Computed values

crystal, symmetry, system, functional, remark, formation energy with Fermi level in mid gap [eV]
ScAl3N4, Cm, "Si on Al's site, site 2a at 0.49 0 0.49, in the growth that favours it most", r2SCAN with HSE06 band edges, further charges may be stable, -0.65
Ca4SiN4, No. 14, "vacancy on the Ca sublattice, site 4e at 0.35 0.65 0.23, in the growth that favours it most", r2SCAN with HSE06 band edges, -, 3.28
Ruddlesden–Popper Nd2Ti2O5S2, -, "F substitutional on O, site 8g at 0 0.5 0.1, in the growth that favours it most", r2SCAN with HSE06 band edges, further charges may be stable, -0.37
alpha-Mg2V2O7, No. 14, "O interstitial, in the growth that favours it most", r2SCAN with HSE06 band edges, -, 2.61
ZnSnSbAs, No. 9, "C substitutional on As, in the growth that favours it most", r2SCAN+rVV10 with HSE06 band edges, -, 2.27
ordered Cd0.5Zn0.5Se, No. 31, "N substitutional on Se, site 2a at 0 0.44 0.13, in the growth that favours it most", r2SCAN+rVV10 with HSE06 band edges, -, 2.31
Lu3Ga5O12 garnet, -, "Sm substitutional on Lu, in the growth that favours it most", r2SCAN with HSE06 band edges, -, 0.11
CsTa3O6(SeO3)2, P-3m1, "Ti on Ta's site, site 2d at 1/3 2/3 0.3, in the growth that favours it most", r2SCAN with HSE06 band edges, further charges may be stable, 0.26
Y2(CO3)3, I213, "F on O's site, site 12b at 0.48 0 0.25, in the growth that favours it most", r2SCAN with HSE06 band edges, further charges may be stable, 2.38
Sc2S3, No. 70, "Hf substitutional on Sc, site 16g at 0.12 0.12 0.04, in the growth that favours it most", r2SCAN with HSE06 band edges, further charges may be stable, -0.93
3R-MoSe2, -, "O substitutional on Se, site 3a at 0 0 0.25, in the growth that favours it most", r2SCAN+rVV10 with HSE06 band edges, -, 0.61
ordered CuIn0.5Al0.5S2, No. 121, "Cr substitutional on Cu, in the growth that favours it most", r2SCAN with HSE06 band edges, -, 1.21
Ba3Al3As5, No. 167, "Se substitutional on As, site 18e at 0.63 0 0.25, in the growth that favours it most", r2SCAN+rVV10 with HSE06 band edges, -, 0.71
Cu2MgSiSe3S, No. 8, "Zn substitutional on Cu, in the growth that favours it most", r2SCAN with HSE06 band edges, further charges may be stable, 0.85
bulk Janus 3R-MoSeS, -, "Se interstitial, in the growth that favours it most", r2SCAN+rVV10 with HSE06 band edges, -, 3.55
K4Na2Si6O15, No. 15, "Mg substitutional on Na, in the growth that favours it most", r2SCAN with HSE06 band edges, further charges may be stable, -1.01
Cu2InAlTe4, I-42m, "In on Cu's site, in the growth that favours it most", r2SCAN+rVV10 with HSE06 band edges, further charges may be stable, 1.11
ZnS, No. 156, "vacancy on the S sublattice, site 1a at 0 0 0.34, in the growth that favours it most", r2SCAN with HSE06 band edges, further charges may be stable, 2.00
perovskite SrHfS3, No. 62, "vacancy on the S sublattice, site 4c at 0.48 0.25 0.59, in the growth that favours it most", r2SCAN with HSE06 band edges, further charges may be stable, -0.05
Cu2ZnIn2S5, No. 8, "N substitutional on S, site 2a at 0.3 0 0.53, in the growth that favours it most", r2SCAN with HSE06 band edges, -, 1.93
Tl3BSe3, No. 11, "vacancy on the Se sublattice, site 4f at 0.25 0.58 0.17, in the growth that favours it most", r2SCAN+rVV10 with HSE06 band edges, further charges may be stable, 2.08
Al2Ge2O7, No. 15, "H in an interstitial position, in the growth that favours it most", r2SCAN with HSE06 band edges, -, 0.57
ordered CdSnSb0.5P1.5, No. 5, "vacancy on the Sn sublattice, in the growth that favours it most", r2SCAN+rVV10 with HSE06 band edges, -, 1.17
Cu2CdGeTe2Se2, No. 42, "Mg substitutional on Cu, in the growth that favours it most", r2SCAN+rVV10 with HSE06 band edges, -, 0.79
Ag2CuAsSe4, No. 82, "vacancy on the Se sublattice, in the growth that favours it most", r2SCAN+rVV10 with HSE06 band edges, further charges may be stable, 0.86
Sr3P4, No. 43, "vacancy on the P sublattice, site 16b at 0.09 0.17 0.99, in the growth that favours it most", r2SCAN+rVV10 with HSE06 band edges, further charges may be stable, 0.91
CaCuP, No. 194, "H in an interstitial position, in the growth that favours it most", r2SCAN with HSE06 band edges, -, 0.72
3C-SiC, F-43m, "Zn on Si's site, in the growth that favours it most", r2SCAN with HSE06 band edges, further charges may be stable, 4.00
ordered CuIn0.5Al0.5Se2, No. 121, "H in an interstitial position, in the growth that favours it most", r2SCAN with HSE06 band edges, -, 1.67
Na4CdU3N8, No. 166, "Cd-on-U antisite defect, in equilibrium with the phases into which the crystal would decompose", r2SCAN with HSE06 band edges, further charges may be stable, 3.41
ZrMo2O8, No. 12, "Cl substitutional on O, site 4i at 0.39 0 0.63, in the growth that favours it most", r2SCAN+rVV10 with HSE06 band edges, -, 0.30
C7H14N2O4, No. 2, "vacancy on the H sublattice, site 2i at -0.01 0.18 0.97, in equilibrium with the phases into which the crystal would decompose", r2SCAN+rVV10 with HSE06 band edges, -, 2.08